Calculated properties

Q: What does r2SCAN+U+rVV10 give for Cs2NbVBr6 (P-3m1)?
A: The volume of the conventional unit cell is 312.7 Å³ and the number of formula units Z is 1.

Task: estimate the BEEF-vdW result for orthorhombic LaAg (No. 63).
Answer: unit cell volume 236.8 Å³ and number of atoms in the cell 8

Q: What does MACE-MPA-0+D3(BJ) (machine-learned potential) give for LuSeH (P-6m2)?
A: The cell volume (Z = 1) is 45.29 Å³ and the volume per atom is 15.10 Å³.

Q: What does CHGNet 0.3.0 (machine-learned potential) give for rhombohedral Ba2SrRu3O9 (No. 166)?
A: The cell volume V (hexagonal axes, 45 atoms) is 632.9 Å³.